First-principles data

Crystal, Symmetry, Functional, Result
CePd₃Al₆, "P6/mmm, hexagonal", GGA-PBE, maximum atomic magnetic moment μ_max 0.55 Bohr magnetons; net magnetization 0.05 T; Fermi-level spin polarization magnitude 30 %; FM stabilisation energy against the most favourable competing order 1 meV per magnetic atom
Ba₂Ca₂Rh₃H₁₂, "Fmmm, orthorhombic", GGA-PBEsol, volume 11.3 Å^3/atom